DFT results

Within r2SCAN, Mg4SSe3 (space group Pm-3m) is found to have a heat capacity at constant volume (50 K) of 47.2 J/(mol K), a heat capacity at constant volume (100 K) of 120.0 J/(mol K), a heat capacity at constant volume (200 K) of 172.0 J/(mol K), a heat capacity at constant volume (298 K) of 186.4 J/(mol K), a heat capacity at constant volume (600 K) of 196.0 J/(mol K) and a heat capacity at constant volume (1000 K) of 198.4 J/(mol K). Within r2SCAN, barium monouranate (BaUO4) (space group Pbcm) is found to have a heat capacity at constant volume (50 K) of 31.2 J/(mol K), a heat capacity at constant volume (100 K) of 66.6 J/(mol K), a heat capacity at constant volume (200 K) of 106.8 J/(mol K), a heat capacity at constant volume (298 K) of 124.8 J/(mol K), a heat capacity at constant volume (600 K) of 141.6 J/(mol K) and a heat capacity at constant volume (1000 K) of 147.0 J/(mol K). Experiment gives it a heat capacity of 31.908 cal/(mol K) (298 K). La2Pt2O7 (space group Fd-3m) was studied in r2SCAN, where its heat capacity at constant volume (50 K) equals 37 J/(mol K), its heat capacity at constant volume (100 K) equals 91 J/(mol K), its heat capacity at constant volume (200 K) equals 172 J/(mol K), its heat capacity at constant volume (298 K) equals 214 J/(mol K), its heat capacity at constant volume (600 K) equals 256 J/(mol K) and its heat capacity at constant volume (1000 K) equals 267 J/(mol K). FRhSe (space group P3m1) was studied in r2SCAN+rVV10, where its heat capacity at constant volume (50 K) equals 13.5 J/(mol K), its heat capacity at constant volume (100 K) equals 36.6 J/(mol K), its heat capacity at constant volume (200 K) equals 60.3 J/(mol K), its heat capacity at constant volume (298 K) equals 67.8 J/(mol K), its heat capacity at constant volume (600 K) equals 72.9 J/(mol K) and its heat capacity at constant volume (1000 K) equals 74.1 J/(mol K). palladium(II) sulfate (PdSO4) (space group P42/m) was studied in r2SCAN, where its heat capacity at constant volume (50 K) equals 17.4 J/(mol K), its heat capacity at constant volume (100 K) equals 40.2 J/(mol K), its heat capacity at constant volume (200 K) equals 73.2 J/(mol K), its heat capacity at constant volume (298 K) equals 95.4 J/(mol K), its heat capacity at constant volume (600 K) equals 128.4 J/(mol K) and its heat capacity at constant volume (1000 K) equals 141.0 J/(mol K). Within r2SCAN, Ag3Pt (space group Pm-3m) is found to have a heat capacity at constant volume (50 K) of 46.0 J/(mol K), a heat capacity at constant volume (100 K) of 79.2 J/(mol K), a heat capacity at constant volume (200 K) of 94.0 J/(mol K), a heat capacity at constant volume (298 K) of 97.2 J/(mol K), a heat capacity at constant volume (600 K) of 99.2 J/(mol K) and a heat capacity at constant volume (1000 K) of 99.6 J/(mol K). Within r2SCAN+rVV10, Se4Sn5 (space group P21/c) is found to have a heat capacity at constant volume (50 K) of 115.2 J/(mol K), a heat capacity at constant volume (100 K) of 180.0 J/(mol K), a heat capacity at constant volume (200 K) of 211.5 J/(mol K), a heat capacity at constant volume (298 K) of 218.7 J/(mol K), a heat capacity at constant volume (600 K) of 223.2 J/(mol K) and a heat capacity at constant volume (1000 K) of 224.1 J/(mol K). Within r2SCAN, AgF4Sr (space group I4/mcm) is found to have a heat capacity at constant volume (50 K) of 34.8 J/(mol K), a heat capacity at constant volume (100 K) of 77.4 J/(mol K), a heat capacity at constant volume (200 K) of 118.8 J/(mol K), a heat capacity at constant volume (298 K) of 133.8 J/(mol K), a heat capacity at constant volume (600 K) of 145.2 J/(mol K) and a heat capacity at constant volume (1000 K) of 148.2 J/(mol K). HfGeS (space group P4/nmm) was studied in r2SCAN, where its heat capacity at constant volume (50 K) equals 15.6 J/(mol K), its heat capacity at constant volume (100 K) equals 41.1 J/(mol K), its heat capacity at constant volume (200 K) equals 62.7 J/(mol K), its heat capacity at constant volume (298 K) equals 69.0 J/(mol K), its heat capacity at constant volume (600 K) equals 73.2 J/(mol K) and its heat capacity at constant volume (1000 K) equals 74.4 J/(mol K). aluminum orthovanadate (AlVO4) (space group Cmcm) was studied in r2SCAN, where its heat capacity at constant volume (50 K) equals 6.0 J/(mol K), its heat capacity at constant volume (100 K) equals 28.8 J/(mol K), its heat capacity at constant volume (200 K) equals 74.4 J/(mol K), its heat capacity at constant volume (298 K) equals 100.8 J/(mol K), its heat capacity at constant volume (600 K) equals 132.6 J/(mol K) and its heat capacity at constant volume (1000 K) equals 142.8 J/(mol K). Cu3Mg2O6Sb (space group R-3c) was studied in r2SCAN, where its heat capacity at constant volume (50 K) equals 42 J/(mol K), its heat capacity at constant volume (100 K) equals 95 J/(mol K), its heat capacity at constant volume (200 K) equals 179 J/(mol K), its heat capacity at constant volume (298 K) equals 227 J/(mol K), its heat capacity at constant volume (600 K) equals 277 J/(mol K) and its heat capacity at constant volume (1000 K) equals 290 J/(mol K). AlLi3O5Si (space group Pna21) was studied in r2SCAN, where its heat capacity at constant volume (50 K) equals 9 J/(mol K), its heat capacity at constant volume (100 K) equals 43 J/(mol K), its heat capacity at constant volume (200 K) equals 116 J/(mol K), its heat capacity at constant volume (298 K) equals 162 J/(mol K), its heat capacity at constant volume (600 K) equals 219 J/(mol K) and its heat capacity at constant volume (1000 K) equals 238 J/(mol K).